First-principles data

| crystal | space group | case | theory | remark | result |
|---|---|---|---|---|---|
| orthorhombic cobalt ditelluride | - | - | r2SCAN + spin-orbit coupling | - | Co orbital magnetic moment (spin quantization axis along a) 0.067 μB; orbital magnetic moment of cobalt with spins along the b axis 0.066 μB |
| TiSi(110)/Pb(001) interface | - | - | r2SCAN+rVV10 | - | interface separation energy 1.20 J m-2; work of adhesion (limited to the metal's work of cohesion) 0.93 J m-2; angle of contact 0 °; interface spacing 2.05 Å |
| tavorite iron fluorosulfate | C2/c | - | r2SCAN+U | - | mean atoms-in-molecules (AIM) charge on Fe 2.12 e; mean atoms-in-molecules (AIM) charge on S 4.14 e; mean atoms-in-molecules (AIM) charge on O -1.38 e; mean atoms-in-molecules (AIM) charge on F -0.73 e |
| L12 Cu$_3$Al | Pm$\bar{3}$m | Cu 2p photoelectron line, reference: copper, in space group 225 | r²SCAN | - | electron binding energy with the Fermi level taken as zero 933.31 eV; binding energy shift ΔE$_B$ 0.61 eV; initial-state term of the binding energy shift ΔE$_B$ 0.66 eV; final-state contribution to the core-level shift -0.05 eV |
| SnMoO$_2$ | P2/c | - | HSE | - | magnitude of the largest Mo magnetic moment within atomic spheres 1.71 μB |
| Ba$_4$Mn$_3$ThO$_{12}$ | R$\bar{3}$m | - | r2SCAN+U | - | separation of the two highest valence bands in the VBM spin channel 0.05 eV |
| Ge$_2$MoF$_8$ | P$\bar{1}$ | - | r2SCAN+U+rVV10 | - | electron effective mass m* (in-plane) 9.0 m_e; electron DOS effective mass 4.4 m_e; effective conduction band density of states (300 K) 2.4e+20 cm^-3; separation between the lowest conduction band and the next one of the same spin 2.03 eV; energy of the opposite-spin conduction band minimum above the CBM 1.06 eV; hole eff. mass 5.3 m_e |
| NaLiCuPS$_4$ | I$\bar{4}$ | +0.8% biaxial strain in the (001) plane | r2SCAN+D3(BJ) | without LO-TO splitting | ω$_{max}$(Γ) 532 cm⁻¹ |